HSE06, with r2SCAN's spin-orbit correction gives AgCuCdSnS4 in I-4 (wavelength: 850, thickness: 800, diameter: 10, bias: 2.8, gap: HSE06, bands: hse06, hole mobility: 16) (remark: with an input set by hand) a theoretical energy gap of the photodiode's absorbing layer of 1.08 eV.
HSE06, with r2SCAN's spin-orbit correction predicts that iridium phosphide (IrP2) in C2/c (wavelength: 630, thickness: 600, diameter: 10, bias: 0.5, gap: HSE06, bands: semilocal) has a theoretical energy gap of the photodiode's absorbing layer of 1.10 eV.
HSE06, with r2SCAN's spin-orbit correction and a shift set by hand predicts that MgGeAs2 in I-42d (wavelength: 670, thickness: 2500, diameter: 30, bias: 5, gap: HSE06, bands: semilocal, shift: 0.11) (remark: with an input set by hand) has a theoretical energy gap of the photodiode's absorbing layer of 1.63 eV.